According to r2SCAN meta-GGA, Al<sub>8</sub>Cr<sub>4</sub>Tm in I4/mmm has an occupation n_5d per Tm atom of 2.2, a centre of gravity of the occupied Tm 5d states with respect to the Fermi energy of -2.50 eV, an occupation n_3d per Cr atom of 5.1, a centre of gravity of the occupied Cr 3d states with respect to the Fermi energy of -2.47 eV, an occupation n_3p per Al atom of 2.2 and a centre of gravity of the occupied Al 3p states with respect to the Fermi energy of -3.69 eV.
At the r2SCAN meta-GGA level, Au<sub>2</sub>BiEr<sub>5</sub> in I4/mcm (remark: 4f levels left out) shows a calculated band gap in the presence of spin-orbit coupling of 0.00 eV.
According to r2SCAN meta-GGA, Ag<sub>2</sub>O<sub>4</sub>Se in Fddd has an elastic constant C<sub>44</sub> of 4.9 GPa, an elastic constant C<sub>55</sub> of 15.5 GPa and an elastic constant C<sub>66</sub> of 2.4 GPa.
According to r2SCAN meta-GGA, BaMg<sub>5</sub>Si<sub>3</sub> in Cmcm has a shortest Mg–Si bond length of 2.66 Å and a shortest Ba–Si bond length of 3.48 Å.
At the r2SCAN meta-GGA level, MoCr3Ga2C2 in P3m1 shows a density of states at the Fermi level of 0.24 per eV per atom.
According to r2SCAN meta-GGA, GaIn<sub>10</sub>Sn<sub>4</sub> in I4/m has a reflectance at 450 nm of 76 %, a reflectance at 550 nm of 64 %, a reflectance at 633 nm of 69 % and a reflectance at 650 nm of 71 %.
According to r²SCAN+U, K3CaNp2O9 in P3m1 has a saturation magnetisation μ_0M_s of 0.050 T.
At the r2SCAN meta-GGA level, CuPd<sub>8</sub> in I4/mmm shows a σ<sub>abs</sub>/V for a small spherical nanoparticle in water at λ = 400–700 nm of 15 μm²/μm³ and a σ<sub>abs</sub>/V for a small spherical nanoparticle in water at λ = 700–1350 nm of 3.0 μm²/μm³.
At the r2SCAN meta-GGA level, Ba2Mg12Ga7 in P-3 shows a bulk elastic modulus of 43 GPa.
According to r²SCAN+rVV10 with HSE06 band edges, Bi<sub>S</sub> in Bi<sub>2</sub>La<sub>4</sub>S<sub>9</sub> in Pnma (4c site (0.44, 0.25, 0.21), most favorable growth conditions for this defect) (remark: further charges may be stable) has an energy of defect formation with the Fermi level at the gap centre of 1.84 eV.
According to r2SCAN meta-GGA, Mn<sub>3</sub>S<sub>12</sub>Sb<sub>4</sub>Sm<sub>2</sub> in P-1 has an occupation n_3p per S atom of 4.8 and a centroid of the occupied S 3p PDOS (E<sub>VBM</sub> = 0) of -3.10 eV.
According to r2SCAN meta-GGA, Hf3RuN in Cmcm has an electric field gradient V<sub>zz</sub> at Ru of 7.74 ×10²¹ V/m², a (V<sub>xx</sub> − V<sub>yy</sub>)/V<sub>zz</sub> at the Ru site of 0.69, an absolute value of the nuclear quadrupole coupling constant of ruthenium of 86.1 MHz, a highest zero-field quadrupole resonance frequency of the Ru nuclei of 24.0 MHz, an electric field gradient V<sub>zz</sub> at N of 0.75 ×10²¹ V/m² and a (V<sub>xx</sub> − V<sub>yy</sub>)/V<sub>zz</sub> at the N site of 0.65.
According to r2SCAN meta-GGA, AlBeClNa<sub>4</sub>O<sub>12</sub>Si<sub>4</sub> in I-4 (300 K) has a κ<sub>ph</sub> of 3.3 W/m·K, an isotopically pure lattice thermal conductivity of 3.3 W/m·K, a lattice thermal conductivity κ<sub>L</sub> for 100 nm grains of 2.4 W/m·K, a lattice thermal diffusivity of 1.7 mm²/s, a volumetric specific heat at constant volume of 1.95 MJ/(m³ K) and a heat-capacity-weighted anharmonic phonon linewidth as a percentage of frequency of 2.4.
At the r2SCAN meta-GGA level, 10H-CSi in P3m1 shows an average Si vibrational frequency ω<sub>av</sub> of 469 1/cm and an average C vibrational frequency ω<sub>av</sub> of 736 1/cm.
At the r2SCAN meta-GGA level, the (111) facet of LiN<sub>2</sub>O<sub>6</sub>Rb in P2<sub>1</sub> (remark: may be polar) shows a surface formation energy of 0.2 J m-2.
At the r²SCAN+rVV10 level, Cl<sub>6</sub>ScSrTl in P-31c shows an electron effective mass in the ab plane of 4.0 m0 and an electron effective mass m<sub>e</sub>* along the c direction of 2.8 m0.
According to r2SCAN meta-GGA, Tl3V5O14 in P31m has a Bader volume averaged over Tl sites of 27.9 Å^3, a Bader volume averaged over V sites of 7.3 Å^3 and a Bader volume averaged over O sites of 15.5 Å^3.
At the r2SCAN meta-GGA level, BCsGd<sub>2</sub>Na<sub>2</sub>O<sub>11</sub>P<sub>2</sub> in Cmcm shows a shortest B–O bond length of 1.37 Å, a shortest P–O bond length of 1.54 Å, a shortest Gd–O bond length of 2.28 Å, a shortest Na–O bond length of 2.34 Å and a shortest Cs–O bond length of 3.31 Å.
According to r²SCAN+U+rVV10, BiFeMnO<sub>6</sub>Sr in R3 has a bulk elastic modulus of 162 GPa.
According to HSE06 hybrid DFT, the (001) surface of Al2SbAs in P-4m2 (ending in half a plane of Al over As, from the bulk band edges) has a surface ionisation energy of 5.5 eV.
At the DFT-LDA level, C<sub>Ge</sub> in Bi<sub>2</sub>Ge<sub>3</sub>O<sub>9</sub> in P6<sub>3</sub>/m (1-in-6 replacement) shows a calculated widest DOS gap near the Fermi level E<sub>F</sub> of 3.049 eV and a calculated HOMO-LUMO gap of 3.049 eV.
At the r2SCAN meta-GGA level, AgF<sub>4</sub>K<sub>2</sub> in P2<sub>1</sub>/c shows a CBM effective mass of 16.00 m0.
According to r²SCAN+U, Na<sub>4</sub>O<sub>3</sub>Zn in Cc has a crystallographic density D<sub>x</sub> of 2.91 g/cm3.
At the r2SCAN meta-GGA level, CsPr(SeO4)2 in P-3, No. 147 shows an electric field gradient V<sub>zz</sub> at Cs of 5.64 ×10²¹ V/m², a (V<sub>xx</sub> − V<sub>yy</sub>)/V<sub>zz</sub> at the Cs site of 0.00, an absolute value of the nuclear quadrupole coupling constant of cesium of 0.467 MHz, a highest zero-field quadrupole resonance frequency of the Cs nuclei of 0.100 MHz, an electric field gradient V<sub>zz</sub> at Se of -6.14 ×10²¹ V/m² and a (V<sub>xx</sub> − V<sub>yy</sub>)/V<sub>zz</sub> at the Se site of 0.00.